Calculated properties

Q: What does r²SCAN give for AgThAsO in P4/nmm?
A: The volume of the unit cell (8 atoms) is 146.7 Å³.

Q: What does r2SCAN+rVV10 give for alpha-GaPO4 in P3121?
A: The volume of the unit cell is 224.3 Å³ and the number of atoms in the cell is 18.